Ba3GdInS6 (space group R-3c) by r²SCAN+rVV10 → barium electric field gradient (V_zz) 4.56 ×10²¹ V/m², electric field gradient asymmetry η at the barium nucleus 0.04, Ba NQCC (absolute value) 26.0 MHz, Ba NQR frequency ν_NQR (highest line) 13.0 MHz, gadolinium electric field gradient (V_zz) -13.9 ×10²¹ V/m², electric field gradient asymmetry η at the gadolinium nucleus 0.00
Cu(SO₂)₂(PF₆)₂ (space group Fdd2, No. 43) by r2SCAN meta-GGA → sulfur electric field gradient (V_zz) -17.4 ×10²¹ V/m², electric field gradient asymmetry η at the sulfur nucleus 0.47, S NQCC (absolute value) 29.2 MHz, S NQR frequency ν_NQR (highest line) 15.1 MHz
ordered WTe₀.₅Se₁.₅ (space group P6̄m2, No. 187) by r²SCAN+rVV10 → tellurium electric field gradient (V_zz) -14.4 ×10²¹ V/m², electric field gradient asymmetry η at the tellurium nucleus 0.00
BaFeSi₄O₁₀ (space group P4/ncc, No. 130) by r²SCAN+U → silicon electric field gradient (V_zz) -3.01 ×10²¹ V/m², electric field gradient asymmetry η at the silicon nucleus 0.23
MgCo₂NiC (space group P4/mmm, No. 123) by r2SCAN meta-GGA → magnesium electric field gradient (V_zz) -0.39 ×10²¹ V/m², electric field gradient asymmetry η at the magnesium nucleus 0.00, Mg NQCC (absolute value) 1.89 MHz, Mg NQR frequency ν_NQR (highest line) 0.567 MHz, cobalt electric field gradient (V_zz) -4.99 ×10²¹ V/m², electric field gradient asymmetry η at the cobalt nucleus 0.10
NaY(CN₂)₂ (space group Pbcn, No. 60) by r2SCAN meta-GGA → carbon electric field gradient (V_zz) -4.17 ×10²¹ V/m², electric field gradient asymmetry η at the carbon nucleus 0.01
LiBaAgSiS₄ (space group I4̄, No. 82) by r2SCAN meta-GGA → sulfur electric field gradient (V_zz) 9.78 ×10²¹ V/m², electric field gradient asymmetry η at the sulfur nucleus 0.45, S NQCC (absolute value) 16.4 MHz, S NQR frequency ν_NQR (highest line) 8.49 MHz
In2CrF6 (space group P-1) by r²SCAN+U → indium electric field gradient (V_zz) -18.4 ×10²¹ V/m², electric field gradient asymmetry η at the indium nucleus 0.08, In NQCC (absolute value) 344 MHz, In NQR frequency ν_NQR (highest line) 57.3 MHz, chromium electric field gradient (V_zz) -5.64 ×10²¹ V/m², electric field gradient asymmetry η at the chromium nucleus 0.08
Ba₃PtAs (space group P2₁/c, No. 14) by r²SCAN+rVV10 → arsenic electric field gradient (V_zz) 2.25 ×10²¹ V/m², electric field gradient asymmetry η at the arsenic nucleus 0.45, As NQCC (absolute value) 16.9 MHz, As NQR frequency ν_NQR (highest line) 8.74 MHz
Sr12Cu5In (space group Immm) by r2SCAN meta-GGA → indium electric field gradient (V_zz) 3.39 ×10²¹ V/m², electric field gradient asymmetry η at the indium nucleus 0.39, In NQCC (absolute value) 63.3 MHz, In NQR frequency ν_NQR (highest line) 10.4 MHz
nickel diselenide (space group P3̄m1, No. 164) by r²SCAN+rVV10 → nickel electric field gradient (V_zz) 0.81 ×10²¹ V/m², electric field gradient asymmetry η at the nickel nucleus 0.00, Ni NQCC (absolute value) 3.18 MHz, Ni NQR frequency ν_NQR (highest line) 1.59 MHz, selenium electric field gradient (V_zz) 6.18 ×10²¹ V/m², electric field gradient asymmetry η at the selenium nucleus 0.00
BaGa2TiO6 (space group C2/c) by r2SCAN meta-GGA → barium electric field gradient (V_zz) -14.0 ×10²¹ V/m², electric field gradient asymmetry η at the barium nucleus 0.75, Ba NQCC (absolute value) 79.8 MHz, Ba NQR frequency ν_NQR (highest line) 43.5 MHz, gallium electric field gradient (V_zz) 8.06 ×10²¹ V/m², electric field gradient asymmetry η at the gallium nucleus 0.91
Hf₃Al (space group P6₃/mmc, No. 194) by r2SCAN meta-GGA → hafnium electric field gradient (V_zz) -7.58 ×10²¹ V/m², electric field gradient asymmetry η at the hafnium nucleus 0.46, Hf NQCC (absolute value) 617 MHz, Hf NQR frequency ν_NQR (highest line) 129 MHz, aluminum electric field gradient (V_zz) 0.07 ×10²¹ V/m², electric field gradient asymmetry η at the aluminum nucleus 0.00
CrP₂O₈ (space group C2/c, No. 15) by r2SCAN meta-GGA → chromium electric field gradient (V_zz) -6.32 ×10²¹ V/m², electric field gradient asymmetry η at the chromium nucleus 0.54, Cr NQCC (absolute value) 22.9 MHz, Cr NQR frequency ν_NQR (highest line) 12.0 MHz, phosphorus electric field gradient (V_zz) 3.31 ×10²¹ V/m², electric field gradient asymmetry η at the phosphorus nucleus 0.43
Sc₃Ag₂Sn₄ (space group C2/m, No. 12) by r2SCAN meta-GGA → silver electric field gradient (V_zz) -3.39 ×10²¹ V/m², electric field gradient asymmetry η at the silver nucleus 0.52
CaNiSi2O6 (space group C2/c) by r²SCAN+U → calcium electric field gradient (V_zz) 4.05 ×10²¹ V/m², electric field gradient asymmetry η at the calcium nucleus 0.73, Ca NQCC (absolute value) 3.99 MHz, Ca NQR frequency ν_NQR (highest line) 0.807 MHz, nickel electric field gradient (V_zz) -0.87 ×10²¹ V/m², electric field gradient asymmetry η at the nickel nucleus 0.11
CsTl2PBr6 (space group R3m) by r²SCAN+rVV10 → cesium electric field gradient (V_zz) 6.46 ×10²¹ V/m², electric field gradient asymmetry η at the cesium nucleus 0.00, Cs NQCC (absolute value) 0.535 MHz, Cs NQR frequency ν_NQR (highest line) 0.115 MHz, phosphorus electric field gradient (V_zz) -1.51 ×10²¹ V/m², electric field gradient asymmetry η at the phosphorus nucleus 0.00
Sc₃Ni₃Al (space group Cmcm, No. 63) by r2SCAN meta-GGA → aluminum electric field gradient (V_zz) 4.16 ×10²¹ V/m², electric field gradient asymmetry η at the aluminum nucleus 0.46, Al NQCC (absolute value) 14.7 MHz, Al NQR frequency ν_NQR (highest line) 4.26 MHz
CoSbO₄ (space group Cmmm, No. 65) by r²SCAN+U → cobalt electric field gradient (V_zz) 1.07 ×10²¹ V/m², electric field gradient asymmetry η at the cobalt nucleus 0.63, Co NQCC (absolute value) 10.9 MHz, Co NQR frequency ν_NQR (highest line) 2.24 MHz, antimony electric field gradient (V_zz) -9.76 ×10²¹ V/m², electric field gradient asymmetry η at the antimony nucleus 0.86
Tl₃In₃SnBr₈ (space group R3̄m, No. 166) by r²SCAN+rVV10 → tin electric field gradient (V_zz) 0.038 ×10²¹ V/m², electric field gradient asymmetry η at the tin nucleus 0.00
CuZrVS₄ (space group Imma, No. 74) by r2SCAN meta-GGA → copper electric field gradient (V_zz) -1.01 ×10²¹ V/m², electric field gradient asymmetry η at the copper nucleus 0.56, Cu NQCC (absolute value) 5.36 MHz, Cu NQR frequency ν_NQR (highest line) 2.82 MHz, zirconium electric field gradient (V_zz) 1.78 ×10²¹ V/m², electric field gradient asymmetry η at the zirconium nucleus 0.11
Rb₄BiPu₃Se₈ (space group R3̄m, No. 166) by r²SCAN+rVV10 → bismuth electric field gradient (V_zz) -9.03 ×10²¹ V/m², electric field gradient asymmetry η at the bismuth nucleus 0.00, Bi NQCC (absolute value) 92.1 MHz, Bi NQR frequency ν_NQR (highest line) 15.3 MHz
La₃AgSn₃ (space group C2/m, No. 12) by r2SCAN meta-GGA → silver electric field gradient (V_zz) 3.92 ×10²¹ V/m², electric field gradient asymmetry η at the silver nucleus 0.55
C13H18N2O (space group P21) by r²SCAN+rVV10 → oxygen electric field gradient (V_zz) -14.6 ×10²¹ V/m², electric field gradient asymmetry η at the oxygen nucleus 0.41, O NQCC (absolute value) 9.02 MHz, O NQR frequency ν_NQR (highest line) 2.62 MHz